Mn(H2PO2)2 [R-3]
functional: r2SCAN
50 K vibrational entropy: 28 J/(mol K)
100 K vibrational entropy: 70 J/(mol K)
200 K vibrational entropy: 141 J/(mol K)
298 K vibrational entropy: 194 J/(mol K)
600 K vibrational entropy: 316 J/(mol K)
1000 K vibrational entropy: 428 J/(mol K)

orthorhombic Zn6AgNi5 [Cmmm]
functional: r2SCAN
convex hull distance ΔE_hull: 38 meV per atom
crystal binding energy relative to isolated atoms: 3.10 eV per atom
N(E_F): 0.29 per eV per atom
unrenormalized Sommerfeld coefficient γ_0: 8.0 mJ/(mol K²)
ρ_calc: 9.00 g/cm³

rhombohedral Sc4SeS2 [R-3m]
functional: r2SCAN
convex hull distance ΔE_hull: 33 meV per atom
crystal binding energy relative to isolated atoms: 5.23 eV per atom
N(E_F): 0.46 per eV per atom
unrenormalized Sommerfeld coefficient γ_0: 7.49 mJ/(mol K²)
ρ_calc: 3.87 g/cm³

LaNiAl [C2/m], +3.38% shear strain between [010] and [100]
functional: PBEsol+DMFT
γ: 3.384 mJ/(mol K²)
lab value: unstrained LaNiAl (phase not stated): Sommerfeld coefficient 1.899 mJ/(mol K²) (heat capacity)